[r2SCAN] tantalum boride (Ta3B8) (C2/m): density = 9.93 g/cm³, cohesive energy = 7.29 eV/atom, states at Fermi level = 0.17 per eV per atom
[r2SCAN] CdSbAsO6 (P312): density = 6.25 g/cm³, energy above competing phases = 18 meV/atom, cohesive energy = 4.07 eV/atom
[r2SCAN] LiNbO3-type SnZnO3: density = 6.86 g/cm³, energy above competing phases = 32 meV/atom, cohesive energy = 4.39 eV/atom
[r2SCAN] Ti2O3S (C2/m): density = 3.36 g/cm³, energy above competing phases = 32 meV/atom, cohesive energy = 6.31 eV/atom
[r2SCAN] calcium lead nitride (CaPbN2) (R-3m): density = 7.96 g/cm³, energy above competing phases = 332 meV/atom, cohesive energy = 3.75 eV/atom
[r2SCAN] chromium chloride (CrCl) (I-4m2): density = 3.41 g/cm³, energy above competing phases = 477 meV/atom, cohesive energy = 2.97 eV/atom
[r2SCAN] NaI2F (P-6m2): density = 4.01 g/cm³, energy above competing phases = 211 meV/atom, cohesive energy = 2.38 eV/atom
[r2SCAN] K3BiV2O8 (P-3m1): density = 3.93 g/cm³, energy above competing phases = 26 meV/atom, cohesive energy = 4.94 eV/atom
[r²SCAN+rVV10] cubic Rb2Te: density = 3.26 g/cm³, energy above competing phases = 8 meV/atom, cohesive energy = 2.58 eV/atom; vs measured: Rb2Te (phase not stated): density 3.62 g/cm³ (pycnometric)
[r2SCAN] Sm-Mg-Ni-Cd compound Sm2Mg5Ni2Cd (Amm2): density = 4.93 g/cm³, energy above competing phases = 35 meV/atom, states at Fermi level = 0.52 per eV per atom
[r2SCAN] lead bismuth sulfide (PbBi2S4) (R-3m): density = 6.60 g/cm³, energy above competing phases = 21 meV/atom, cohesive energy = 3.22 eV/atom; vs measured: PbBi2S4 (galenobismutite, orthorhombic, Pnma): density 7.18 g/cm³ (calculated from X-ray cell)
[PBEsol] lithium calcium gold germanide (LiCaAuGe) (F-43m): density = 7.26 g/cm³, states at Fermi level = 0.05 per eV per atom
[r2SCAN] scandium niobium oxide (ScNbO4) (C2/m): density = 3.69 g/cm³, cohesive energy = 6.79 eV/atom
[r2SCAN] CaCu2Te2 (P-3m1): density = 5.89 g/cm³, energy above competing phases = 84 meV/atom, cohesive energy = 3.61 eV/atom
[r2SCAN] sodium beryllium aluminum nitride (NaBeAlN2) (P2/m): density = 2.85 g/cm³, energy above competing phases = 29 meV/atom, cohesive energy = 4.68 eV/atom
[r2SCAN] elpasolite ScNaRb2F6: density = 3.72 g/cm³, energy above competing phases = -54 meV/atom, cohesive energy = 4.78 eV/atom
[r2SCAN] K3Cu8S6 (C2/m): density = 4.36 g/cm³, energy above competing phases = 16 meV/atom, cohesive energy = 3.64 eV/atom, states at Fermi level = 0.34 per eV per atom; vs measured: density 4.24 g/cm³ (monoclinic, X-ray density)
[PBE] CsCr3Te3 (P63/m): density = 5.67 g/cm³, energy above competing phases = -32 meV/atom, cohesive energy = 3.30 eV/atom, states at Fermi level = 0.24 per eV per atom
[r2SCAN] CaCl2 (Pca21): density = 2.43 g/cm³, energy above competing phases = 9 meV/atom, cohesive energy = 4.29 eV/atom; vs measured: CaCl2 (Pnnm): density 2.15 g/cm³ (given as specific gravity), cohesive energy 4.2058 eV per atom (298.15 K, enthalpy of atomisation at 298 K)
[r2SCAN] calcium nickel gallium germanide (CaNiGaGe) (Cmcm): density = 5.44 g/cm³, energy above competing phases = 33 meV/atom, cohesive energy = 3.92 eV/atom, states at Fermi level = 0.45 per eV per atom
[r2SCAN] Si2ON2 (R3): density = 2.02 g/cm³, energy above competing phases = 237 meV/atom, cohesive energy = 5.94 eV/atom; vs measured: Si2ON2 (orthorhombic, Cmc21): density 2.81 g/cm³ (theoretical (full) density)
[r2SCAN] SnZr4N2S (P-6m2): density = 6.96 g/cm³, states at Fermi level = 0.50 per eV per atom
[r²SCAN+U] Fe2O3 (P3m1): density = 4.78 g/cm³, energy above competing phases = 79 meV/atom; vs measured: Fe2O3 (hematite, R-3c): density 5200 kg/m³ (293 K)
[r2SCAN] Na-Pd-Tl compound NaPd2Tl3 (P6/mmm): density = 9.26 g/cm³, cohesive energy = 2.67 eV/atom, states at Fermi level = 0.432 per eV per atom
[r²SCAN+rVV10] potassium barium indium bromide (KBaInBr4) (Cc): density = 4.35 g/cm³, energy above competing phases = 23 meV/atom, cohesive energy = 3.52 eV/atom
[r2SCAN] magnesium chromium sulfide (Mg3CrS4) (Pm-3m): density = 3.04 g/cm³, energy above competing phases = 10 meV/atom, cohesive energy = 4.03 eV/atom, states at Fermi level = 0.10 per eV per atom
[r²SCAN+rVV10] half-Heusler HfIrSb (F-43m): density = 13.21 g/cm³, energy above competing phases = -273 meV/atom, cohesive energy = 6.72 eV/atom
[r2SCAN] zirconium cobalt germanide (ZrCoGe) (P4/nmm): density = 7.74 g/cm³, energy above competing phases = 24 meV/atom, cohesive energy = 5.42 eV/atom, states at Fermi level = 0.43 per eV per atom
[PBEsol] Na8(O2)(PO4)2 (P-1): density = 2.50 g/cm³
[r2SCAN] KNa2Au3Te3 (R-3c): density = 6.50 g/cm³, energy above competing phases = 29 meV/atom, cohesive energy = 2.87 eV/atom
[r²SCAN+rVV10] AgCd2InSe4 (Pc): density = 5.66 g/cm³, energy above competing phases = 4 meV/atom, cohesive energy = 3.02 eV/atom
[r2SCAN] Nb-Fe-Pt compound NbFePt2 (P4/mmm): density = 14.85 g/cm³, cohesive energy = 6.14 eV/atom, states at Fermi level = 0.467 per eV per atom